Simulation summary

Task: estimate the PBEsol0 result for AgP2 (P21/c).
Answer: calculated widest gap near the Fermi level 1.973 eV and calculated gap between filled and empty levels 1.973 eV